DFT results

With r²SCAN+rVV10, we obtain for K₂YUSe₄ (P2/m) an E_above_hull of 5 meV/atom, an E_coh of 4.71 eV atom⁻¹, a ρ of 5.07 g/cm^3 and an energy of formation including the spin-orbit interaction of -1.824 eV atom⁻¹.

Calculations on ZnCdOS (Cc) with r²SCAN+D3(BJ) yield a cell volume per atom of 17 Å³/atom.

With r²SCAN+rVV10, we obtain for Cs₂SnBr₂Cl₂ (I4/mmm) an effective mass of holes in the a–b plane of 0.15 mₑ.

Calculations on Hf6Al2N (Fm-3m) with r²SCAN yield a g(EF) of 0.90 per eV per atom.

With r²SCAN, we obtain for Ca₃Hf₂TiAs₆ (C2/m) a real part of the dielectric constant at a wavelength of 633 nm of 2.5 and an imaginary permittivity ε″ at 633 nm of 12.

Calculations on the (112̄0) Ti₉O₂N₄ surface (P3̄c1) with r²SCAN yield a surface energy of 2.6 J/m^2.

With r²SCAN+rVV10, we obtain for ZrTeS (P3m1) a real part of the dielectric constant at a wavelength of 633 nm of -0.70 and an imaginary permittivity ε″ at 633 nm of 12.

With r²SCAN + spin-orbit coupling, we obtain for electrons in KMgPO4·H2O (Pmn21) a maximum PF/τ at room temperature of 2.9 ×10¹⁰ W/(m K² s), a maximum PF/τ at 600 K of 8.0 ×10¹⁰ W/(m K² s) and a maximum PF/τ at 900 K of 14 ×10¹⁰ W/(m K² s).

With r²SCAN+D3(BJ), we obtain for Au₂Zn₃ (R3̄m) (at the lattice parameters of Pd₂Zn₃) a theoretical electronic band gap of 0.0 eV.

With r²SCAN, we obtain for Ho₂Mo₂C₃ (C2/m) a stiffness matrix element C44 of 75.8 GPa, a stiffness matrix element C55 of 78.2 GPa, a stiffness matrix element C66 of 88.9 GPa, a stiffness matrix element C15 of -33.8 GPa, a stiffness matrix element C25 of 3.1 GPa and a stiffness matrix element C35 of 2.0 GPa.

Calculations on C7H10O6 (P21) with r²SCAN+rVV10 yield a stiffness matrix element C46 of 2.1 GPa.

With r²SCAN, we obtain for Ca₂Pt₃O₈ (R3̄m) (at 300 kelvin) a lattice heat conductivity of 27 W/(m·K), a lattice thermal conductivity κl in the absence of isotopic disorder of 27 W/(m·K), a polycrystalline lattice thermal conductivity (100 nm grain size) of 12 W/(m·K), a lattice heat diffusivity of 12 mm²/s, an isochoric heat capacity per unit volume of 2.33 MJ/(m³ K) and a heat-capacity-weighted anharmonic phonon linewidth as a percentage of frequency of 0.66.

Calculations on CaAgNiF6 (C2/c) with r²SCAN+U yield a band gap pressure coefficient of -36.1 meV/GPa, a theoretical dE_g/d ln V of 2.15 eV, a theoretical direct-gap volume deformation potential aV of 2.24 eV, a volume scaling exponent of the magnetic moment of 0.06 and a bulk modulus −V(∂P/∂V) of 59.6 GPa.

Calculations on C₁₇H₁₁Br₂NO₂ (P1̄) with HSE06 yield a theoretical minimum direct band gap of 2.03 eV and a theoretical band gap including spin-orbit coupling of 1.93 eV.

Calculations on Mo(110) on a NaF(110) (rock salt structure) substrate with r²SCAN+rVV10 with HSE06 band edges yield a ΦBn of 2.44 eV.

Calculations on a PtSe₂(0001) (P3̄m1)/PbTiO₃(100) (P4mm) junction with r²SCAN+rVV10 yield a d_min (film–substrate) of 2.96 Å and an interface dipole Δ of -0.13 eV.